Calculated properties

We ran HSE06 on hexagonal InTa$_7$O$_{19}$ (P$\bar{6}$c2) and found that its theoretical band gap is 3.65 eV.

When LaVO$_4$(001) covered by NdCuS$_2$(001) is calculated with r2SCAN+rVV10 with HSE06 band edges (remark: 4f levels left out), the valence offset (film less substrate) is 3.54 eV and the conduction offset (film less substrate) is 0.493 eV.

When trigonal Tl$_3$Mn$_2$SnF$_9$ (P$\bar{3}$m1) is calculated with r2SCAN+U, the energy above hull is 59 meV/atom, the density is 6.66 g/cm³ and the formation energy with spin-orbit coupling is -2.369 eV/atom.

We ran r2SCAN+rVV10 on triclinic C$_5$H$_{16}$CrN$_2$O$_4$ (P$\bar{1}$) and found that its field gradient Vzz (Cr) is 0.62 ×10²¹ V/m², its field gradient's asymmetry (Cr) is 0.59, its quadrupole coupling size (Cr) is 2.26 MHz and its highest NQR line (Cr) is 1.19 MHz.

When rhombohedral Zr$_2$Ru$_3$Sb$_2$ (R3m) is calculated with r2SCAN, the theoretical least direct gap is 0.98 eV and the theoretical band gap with spin-orbit coupling is 0.73 eV.

When Cu2SiS3 (Imm2) is calculated with AFQMC on cohesion (with the RPA's size correction), the cohesive energy by AFQMC is 4.10 eV per atom and the share of the cohesive energy that comes from correlation is 48 %.

When monoclinic MgGa$_5$ (Cm) is calculated with r2SCAN, the plasma frequency is 8.70 eV, the rms Fermi velocity is 12.2 ×10⁵ m/s, the resistivity times mean free path is 8.49 ×10⁻¹⁶ Ω m², the lowest plasma frequency is 8.45 eV, the highest plasma frequency is 8.85 eV and the resistivity times mean free path along best axis is 8.33 ×10⁻¹⁶ Ω m².

When orthorhombic LaO(NO$_3$) (Pmmn) is calculated with r2SCAN, the electrons per atom (filled shells, La 5d) is 1.1, the band centre from the valence band top (filled shells, La 5d) is -2.20 eV, the electrons per atom (filled shells, La 4f) is 0.2, the band centre from the valence band top (filled shells, La 4f) is -1.03 eV, the electrons per atom (filled shells, N 2p) is 1.8 and the band centre from the valence band top (filled shells, N 2p) is -8.36 eV.

When elpasolite K$_2$NaLuF$_6$ is calculated with r2SCAN, the shear modulus is 24.3 GPa, the Young's modulus is 61.6 GPa, the Poisson ratio is 0.27, the density is 4.01 g/cm³, the hydrostatic bulk modulus is 44.0 GPa and the universal anisotropy index is 0.74.

We ran r2SCAN on Y2AgGa2 (C2/m) and found that its plasma frequency is 2.69 eV, its rms Fermi velocity is 3.71 ×10⁵ m/s, its resistivity times mean free path is 27.2 ×10⁻¹⁶ Ω m², its lowest plasma frequency is 1.95 eV, its highest plasma frequency is 3.23 eV and its resistivity times mean free path along best axis is 20.3 ×10⁻¹⁶ Ω m².

When KRhIO6 (P312) is calculated with r2SCAN, the other spins edge below the valence band top is 0.22 eV and the other spins edge above the conduction band bottom is 1.80 eV.

We ran r2SCAN on GaO (P42/m) and found that its volume is 16.6 Å³/atom.